Calculated properties

Compound	Symmetry	Method	Remark	Activation barrier E_a for dissociative adsorption of N2(g) calculated with the r2SCAN functional [eV]	r2SCAN activation energy for dissociation of adsorbed N2 [eV]	N2 dissociation TS energy (r2SCAN) [eV]	r2SCAN dissociative adsorption energy of N2 (adjacent fragments) [eV]
(110) V5S4 surface	I4/m	r2SCAN meta-GGA	on (110), next to V	2.48	3.13	2.480	1.78